Simulation summary

formula; space group; method; G [GPa]; elastic modulus (E) [GPa]
ZrFe3; R-3m; r2SCAN; 86; 216
AuIn3As2Te2; P-42m; r2SCAN; 13; 34